{"compound": "Ca2AcPaP4", "space_group": "P2/m", "method": "r2SCAN+rVV10", "calculated band gap Eg [eV]": 0.5}
{"compound": "Na2Tl(CO3)(PO4)", "space_group": "P2_1/m", "method": "r2SCAN meta-GGA", "formation enthalpy [eV/atom]": -1.9}
{"compound": "Ti2TeSe3", "space_group": "C2/m", "method": "r2SCAN+rVV10", "energy per unit area required to peel a layer from the bulk [meV/Å^2]": 20.7, "exfoliation energy [meV/atom]": 77, "monolayer density of states at the Fermi level [per eV per atom]": 0.30, "monolayer band overlap [eV]": 0.25, "monolayer work function [eV]": 5.23}
{"compound": "K2Cu2(SeO3)3", "space_group": "P2_1/c", "method": "r2SCAN+U", "net magnetic moment μ [μB/atom]": 0.0}
{"compound": "CaCuZnGa2", "space_group": "I-4m2", "method": "r2SCAN meta-GGA", "average volume of calcium atoms by Bader partitioning [Å^3]": 14.2, "average volume of copper atoms by Bader partitioning [Å^3]": 17.5, "average volume of zinc atoms by Bader partitioning [Å^3]": 17.4, "average volume of gallium atoms by Bader partitioning [Å^3]": 20.9}
{"compound": "Hf5Ge3", "space_group": "P6_3/mcm", "system": "neutral V(Hf) defect, Wyckoff position 4d (1/3, 2/3, 0), Hf-rich conditions", "method": "r2SCAN meta-GGA", "E_f [eV]": 1.9}
{"compound": "Pb4HfZr3S12", "space_group": "Pm", "method": "v2-sregTM", "conduction-band effective mass [m0]": 0.87}
{"compound": "LiSn2As3", "space_group": "Cc", "method": "r2SCAN+rVV10", "centre of gravity of the occupied As 4p states with respect to the top of the valence band [eV]": -2.48}